Simulation summary

We ran r2SCAN+rVV10 shifted to the HSE06 gap on Cs4Ti3S14 (C2/c, no. 15) and found that its refractive index n (λ → ∞) is 2.35, its high-frequency relative permittivity is 5.50, its refractive index at a wavelength of 589 nm is 2.61, its Δn (long-wavelength limit) is 0.219, its optical anisotropy Δn (589 nm) is 0.491 and its lowest photon energy with direct absorption coefficient α_dir ≥ 1 μm⁻¹ is 2.28 eV.

We ran r2SCAN shifted to the HSE06 gap on Mg2Al3TiS8 (R-3m, no. 166) and found that its refractive index n (λ → ∞) is 2.26, its high-frequency relative permittivity is 5.09, its refractive index at a wavelength of 589 nm is 2.36, its Δn (long-wavelength limit) is 0.077, its optical anisotropy Δn (589 nm) is 0.115 and its lowest photon energy with direct absorption coefficient α_dir ≥ 1 μm⁻¹ is 2.37 eV.

When La3O4At (P4/mmm, no. 123) is calculated with r2SCAN shifted to the HSE06 gap, the refractive index n (λ → ∞) is 2.12, the high-frequency relative permittivity is 4.49, the refractive index at a wavelength of 589 nm is 2.18, the Δn (long-wavelength limit) is 0.112, the optical anisotropy Δn (589 nm) is 0.130 and the Abbe value is 24.

When Sb(TeO3)Cl (Pnma, no. 62) is calculated with r2SCAN+rVV10 shifted to the HSE06 gap, the refractive index n (λ → ∞) is 2.10, the high-frequency relative permittivity is 4.42, the refractive index at a wavelength of 589 nm is 2.17, the Δn (long-wavelength limit) is 0.117, the optical anisotropy Δn (589 nm) is 0.135 and the Abbe value is 23.

We ran r2SCAN+rVV10 shifted to the HSE06 gap on C4H12BrP (P63mc, no. 186) and found that its refractive index n (λ → ∞) is 1.58, its high-frequency relative permittivity is 2.49, its refractive index at a wavelength of 589 nm is 1.60, its Δn (long-wavelength limit) is 0.008, its optical anisotropy Δn (589 nm) is 0.008 and its Abbe value is 45.

We ran r2SCAN+rVV10 shifted to the HSE06 gap on Rb3K4O2I3 (Immm, no. 71) and found that its refractive index n (λ → ∞) is 1.71, its high-frequency relative permittivity is 2.94, its refractive index at a wavelength of 589 nm is 1.79, its Δn (long-wavelength limit) is 0.018, its optical anisotropy Δn (589 nm) is 0.057 and its lowest photon energy with direct absorption coefficient α_dir ≥ 1 μm⁻¹ is 2.42 eV.

We ran r2SCAN shifted to the HSE06 gap on Tl3As2F9 (P-3m1) and found that its refractive index n (λ → ∞) is 1.76, its high-frequency relative permittivity is 3.10, its refractive index at a wavelength of 589 nm is 1.80, its Δn (long-wavelength limit) is 0.028, its optical anisotropy Δn (589 nm) is 0.037 and its Abbe value is 26.

When Ba2InAlO5 (P63/mmc, no. 194) is calculated with r2SCAN shifted to the HSE06 gap, the refractive index n (λ → ∞) is 1.84, the high-frequency relative permittivity is 3.40, the refractive index at a wavelength of 589 nm is 1.88, the Δn (long-wavelength limit) is 0.046, the optical anisotropy Δn (589 nm) is 0.050 and the Abbe value is 35.

We ran r2SCAN+rVV10 shifted to the HSE06 gap on Cs2CoVS4 (Fddd) and found that its refractive index n (λ → ∞) is 2.30, its high-frequency relative permittivity is 5.31, its refractive index at a wavelength of 589 nm is 2.31, its Δn (long-wavelength limit) is 0.575, its optical anisotropy Δn (589 nm) is 0.505 and its lowest photon energy with direct absorption coefficient α_dir ≥ 1 μm⁻¹ is 1.66 eV.

We ran r2SCAN+rVV10 shifted to the HSE06 gap on C18H20N8O2Pt (P-1, no. 2) and found that its refractive index n (λ → ∞) is 1.77, its high-frequency relative permittivity is 3.13, its refractive index at a wavelength of 589 nm is 1.81, its Δn (long-wavelength limit) is 0.260, its optical anisotropy Δn (589 nm) is 0.290 and its Abbe value is 26.

We ran r2SCAN+rVV10 shifted to the HSE06 gap on Na3SmSc2Te6 (C2/m, no. 12) and found that its refractive index n (λ → ∞) is 2.72, its high-frequency relative permittivity is 7.41, its refractive index at a wavelength of 589 nm is 3.25, its Δn (long-wavelength limit) is 0.244, its optical anisotropy Δn (589 nm) is 0.588 and its lowest photon energy with direct absorption coefficient α_dir ≥ 1 μm⁻¹ is 2.26 eV.

We ran r2SCAN+rVV10 shifted to the HSE06 gap on Rb2CuBr7 (I4/mmm, no. 139) and found that its refractive index n (λ → ∞) is 2.86, its high-frequency relative permittivity is 8.20, its Δn (long-wavelength limit) is 0.457, its optical anisotropy Δn (589 nm) is 2.174 and its lowest photon energy with direct absorption coefficient α_dir ≥ 1 μm⁻¹ is 1.11 eV.